SnSi3 (space group P-4m2) / RPBE / volume of the unit cell (4 atoms): 97.58 Å³
Cl3CrIn (space group Cc) / r2SCAN+U+rVV10 / unit cell volume (40 atoms): 990.4 Å³
CN2Ti3 (space group P-3m1) / r2SCAN meta-GGA / conventional cell volume (6 atoms): 58.14 Å³
GeO4Zr (space group Cmmm) / DFT (PBEsol) / cell volume (Z = 2): 133.5 Å³
Cd5Mg2Te7 (space group R3m) / PET-MAD-S 1.6 (machine-learned potential) / volume of the conventional unit cell (hexagonal axes, 42 atoms): 1459 Å³
L12 Fe3Pt (space group Pm-3m) / vdW-DF-cx / cell volume: 50.20 Å³ / number of formula units Z: 1
BiSbTe3 (space group R3m) / HSE06+D3 / unit cell volume (hexagonal axes): 470.9 Å³ / number of atoms in the cell: 15 / volume per atom: 31.39 Å³
Ga3MgPd4 (space group Im-3m) / r2SCAN meta-GGA / cell volume V: 234.6 Å³ / number of atoms in the cell: 16 / volume per atom: 14.66 Å³
Cu2GaAlS3Se (space group P1) / PBEsol0+SOC / unit cell volume: 151.4 Å³ / number of formula units Z: 1
AlCrO5Sr2 (space group Ima2) / PBE+U / conventional cell volume: 480.6 Å³ / number of atoms in the cell: 36
Al4PtRu3 (space group R-3m) / DFT (PBEsol) / conventional cell volume (hexagonal axes): 320.6 Å³ / number of atoms in the cell: 24
Ti2SiGe (space group Pmmm) / PET-MAD-S 1.6 (machine-learned potential) / unit cell volume: 60.66 Å³ / number of formula units Z: 1
Cu3InSe4Ti (space group P-43m) / MACE-MPA-0 (machine-learned potential) / volume of the unit cell: 226.8 Å³ / number of atoms in the cell: 9
BBeSSc2 (space group P-6m2) / r2SCAN meta-GGA / unit cell volume: 70.80 Å³ / number of atoms in the cell: 5 / volume per atom: 14.16 Å³
As2Ge3Sr16Te7 (space group P1) / r2SCAN+rVV10 / unit cell volume (Z = 1): 932.1 Å³ / volume per atom: 33.29 Å³
SeSn (space group P63mc) / DFT-LDA / volume of the conventional unit cell (8 atoms): 215.7 Å³ / volume per atom: 26.96 Å³
CaMgSc8Cd2Zn4 (space group P2/m) / DFT (PBEsol) / volume of the unit cell: 329.1 Å³ / number of atoms in the cell: 16 / volume per atom: 20.57 Å³
BGa2P3 (space group P3m1) / r2SCAN meta-GGA / cell volume V (Z = 1): 104.0 Å³
Cl2CrCsI (space group Fmmm) / r2SCAN+rVV10 / volume of the conventional unit cell: 1225 Å³ / number of atoms in the cell: 40
As5Ga2In3 (space group I-4m2) / DFT (PBEsol) / cell volume: 519.0 Å³ / number of formula units Z: 2 / volume per atom: 25.95 Å³
BaCuLaTe3 (space group Pnma) / HSE06 hybrid DFT / unit cell volume (24 atoms): 771.4 Å³ / volume per atom: 32.14 Å³
MoNV (space group P3m1) / HSE06 hybrid DFT / volume of the unit cell: 33.45 Å³ / number of formula units Z: 1 / volume per atom: 11.15 Å³
F3Ti (space group Pm-3m) / PET-OMat-S (machine-learned potential) / volume of the unit cell (Z = 1): 61.73 Å³
B6Cs5Na13O18 (space group P1) / r2SCAN meta-GGA / unit-cell volume: 592.6 Å³ / number of formula units Z: 1